Simulation summary

YWN3 (C2/c) / DFT-r2SCAN / hole polaron coupling constant (Froehlich alpha): 1.54 / h⁺ polaron binding energy: 100 meV / hole polaron effective mass: 1.5 m_e / averaged LO-phonon energy E_LO: 65 meV